Within DFT-r2SCAN, RbInH2 (Pnma) is found to have an enthalpy of formation of -0.23 eV/atom.

A two-dimensional (2D) nanosheet of Cd1 I4 Mg1 (P2/m) (1L) was studied in DFT (LDA), where its cleaving energy equals 0.18 J m⁻².

In the lab, H1 Li1 (NaCl, Fm-3m) shows a bulk modulus of 36 GPa. H1 Li1 (P63/mmc) was studied in DFT-r2SCAN, where its bulk modulus B equals 30 GPa.

Within Boltzmann equation in r2SCAN+U, CrVO4-type VPO4 (Cmcm) (remark: without scattering by spins) is found to have a ratio of maximum to minimum directional lattice thermal conductivity at 600 K from the Boltzmann transport equation with r2SCAN+U of 1.39, a minimum over directions of the lattice thermal conductivity κl at 600 K from Boltzmann transport using r2SCAN with a Hubbard U correction of 8.54 W/m-K and an average lattice thermal conductivity at 600 K (r2SCAN+U) of 9.84 W/m-K.

Within DFT-r2SCAN, O6 Pd1 Se2 (P21/c) (absolute temperature 300 K) is found to have an a-axis lattice thermal conductivity of 18 W/m-K, a lattice contribution to the b-axis thermal conductivity of 8.1 W/m-K and a κL,c of 13 W/m-K.

Bi1 O6 Pu1 Sr1 (P-31c) was studied in DFT-r2SCAN, where its absolute local spin moment on Pu including SOC equals 1.08 μ_B.

Within r2SCAN+U, F2 Fe3 O2 (Pmma) is found to have a ρ of 4.70 g/cm3.

Within DFT-r2SCAN, Au4 Ca1 Y1 (Amm2) is found to have a number of 4d electrons per yttrium atom in filled states of 2.2, an Y 4d-band center vs. EF (occupied states) of -3.08 eV, a number of 5d electrons per gold atom in filled states of 9.7 and an Au 5d-band center vs. EF (occupied states) of -4.60 eV.

B4 Bi1 Cr3 O12 (R32) was studied in r2SCAN+U, where its minimum B–O interatomic distance equals 1.37 Å, its minimum Cr–O interatomic distance equals 1.95 Å and its minimum Bi–O interatomic distance equals 2.40 Å.

Within DFT-r2SCAN, Am2 Be1 O7 Si2 (P-421m) is found to have an in-plane (ab) electron effective mass of 0.55 m_0 and a me*[001] of 0.53 m_0.

Within DFT-r2SCAN, C1 F1 S1 Sc3 (P21/m) is found to have an electric field gradient Vzz at C of 0.38 ×10²¹ V/m², a C quadrupolar asymmetry parameter ηQ of 0.37, an electric field gradient Vzz at S of 2.48 ×10²¹ V/m², a S quadrupolar asymmetry parameter ηQ of 0.07, an abs(CQ) for S of 4.16 MHz and a highest nuclear quadrupole resonance frequency of sulfur of 2.08 MHz.

An As-on-Si substitution in Ba2 O8 Si3 (P21) (Wyckoff position 2a (0.15, 0.02, 0.39)) was studied in r2SCAN with HSE06 band edges, where its E(+/-) - E_VBM equals 3.59 eV and its E_CBM - E(+/-) equals 2.69 eV.

La2 Ni2 Y1 (P4/mbm) was studied in DFT-r2SCAN, where its unscreened Drude plasma frequency ħω_p equals 2.81 eV, its minimum unscreened plasma energy over polarizations equals 2.56 eV, its lowest bulk plasmon energy equals 11.09 eV, its −ε1/ε2 at 633 nm equals 0.34, its solar absorptance of an opaque sample equals 36 % and its visible transmittance T_vis at a film thickness of 10 nm equals 21 %.

Au2 La3 N1 (Cmcm) was studied in DFT-r2SCAN, where its total DOS at the Fermi energy calculated with SOC equals 0.60 per eV per atom.

Within HISS+SOC, neutral B at an interstitial site in Al3 Au1 Cu1 Ni1 Zr3 (P3) (27-atom simulation cell) is found to have a density of states within about 0.4 eV of the Fermi energy of 0.332 states/eV per atom.

B6 Sc1 Ti2 (P6/mmm) was studied in PET-OMat-S (machine-learned potential), where its elastic stiffness coefficient c44 equals 234.9 GPa, its isotropic Poisson ratio (VRH) equals 0.108, its polycrystalline P-wave velocity equals 11.20 km/s, its shear sound speed (polycrystalline) equals 7.425 km/s and its Debye temperature from elastic constants equals 1162 K.

Ca1 La2 Sc1 Te4 (P2/m) was studied in r2SCAN+rVV10, where its maximum ρλ over the transport axes equals 22.4 ×10⁻¹⁶ Ω m².

In experiments on CoAl (Pm-3m), a = 2.88 Å (β, B2, CsCl type, phase in Co-Al-W alloys). Within DFT-PBE, B2 CoAl (Pm-3m) is found to have a unit-cell parameter a of 2.853 Å.

Within DFT-r2SCAN, Ca1 Y1 Zn17 (R3m) is found to have a net magnetization of 0.00 Bohr magnetons per atom.

Ga3 Y1 Zr1 (Cmcm) was studied in DFT-r2SCAN, where its Y 4d partial density of states at the Fermi level per eV per Y atom equals 0.64, its Zr 4d partial density of states at the Fermi level per eV per Zr atom equals 0.82, its Ga 4s partial density of states at the Fermi level per eV per Ga atom equals 0.009 and its Ga 4p partial density of states at the Fermi level per eV per Ga atom equals 0.13.

Within DFT-r2SCAN, In1 S1 (Pnnm) (absolute temperature 600 K) is found to have an upper cut-off frequency enclosing 50% of the integrated spectral thermal conductivity κ(ω) of 32 cm-1 and an upper cut-off frequency enclosing 90% of the integrated spectral thermal conductivity κ(ω) of 85 cm-1.

Within DFT-PBEsol, K2CuAuC4 (P4/mmm) (on the lattice of Rb2CuAuC4) is found to have an elastic stiffness coefficient c33 of 364.8 GPa, an elastic stiffness coefficient c44 of 1.05 GPa and an isotropic Poisson ratio (VRH) of 0.268.

Within DFT-r2SCAN, Co1 Sc1 Si2 Zr1 (C2/m) is found to have a log-log slope of magnetic moment versus volume of 4.93 and a bulk modulus −V(∂P/∂V) of 141 GPa.

Within r2SCAN with HSE06 band edges, a Sb-on-La antisite in Ba2 La1 O6 Sb1 (R-3) (under the most favorable growth conditions for the defect) is found to have a defect formation energy at the valence band maximum (q = +2) of -5.17 eV, a defect formation energy at the valence band maximum (q = +1) of -1.78 eV, a defect formation energy at the valence band maximum (q = 0) of 0.69 eV, a defect formation energy at the valence band maximum (q = -1) of 5.53 eV, a defect formation energy at the valence band maximum (q = -2) of 9.41 eV and a defect formation energy at the valence band maximum (q = -3) of 14.35 eV.